Simulation summary

crystal; symmetry; theory; result
Mg8Ru; I4/mmm; r2SCAN; unit cell volume (18 atoms) 363.6 Å³
orthorhombic Li2MgCl4; Cmmm, No. 65; SCAN+rVV10; "unit-cell volume 262.4 Å³; number of formula units Z 2; volume per atom 18.74 Å³"
1T-NiTe2; P-3m1, No. 164; LAK; "volume of the conventional unit cell 78.69 Å³; number of atoms in the cell 3"
orthorhombic ZnTeO3; Pbca, No. 61; r2SCAN; unit cell volume (Z = 8) 576.0 Å³
cubic Rb2CaMnF6; Fm-3m, No. 225; r²SCAN+U; "volume of the unit cell 654.8 Å³; number of atoms in the cell 40"
orthorhombic PbZrS3; Pnma, No. 62; r2SCAN; "unit cell volume 492.6 Å³; number of formula units Z 4"
tetragonal LaCo4Ge4; I4/m, No. 87; r2SCAN; unit cell volume (Z = 2) 280.8 Å³
triclinic NaAlP2Se3S3; P1, No. 1; vdW-DF2; conventional cell volume (10 atoms) 248.6 Å³
ScHfRuCu; F-43m; r2SCAN; "volume of the conventional unit cell (16 atoms) 267.4 Å³; volume per atom 16.71 Å³"
monoclinic GeRuSiO6; P21, No. 4; r2SCAN; "cell volume 788.4 Å³; number of formula units Z 8"
tetragonal BeCd2HgTe4; I-42m, No. 121; r2SCAN; "cell volume (Z = 2) 506.0 Å³; volume per atom 31.62 Å³"
Lu2RhNi3; R-3m; vdW-DF-cx; "volume of the unit cell (hexagonal axes, 18 atoms) 267.8 Å³; volume per atom 14.88 Å³"